Simulation summary

Within r2SCAN+rVV10, SnSi₂P₃ (P1, no. 1) is found to have a unit-cell volume of 270.5 Å³ and a number of atoms in the cell of 12. BeHf₆N₄ (R3̄m, no. 166) was studied in DFT (r2SCAN), where its unit-cell volume (hexagonal axes) equals 445.5 Å³, its number of atoms in the cell equals 33 and its volume per atom equals 13.50 Å³.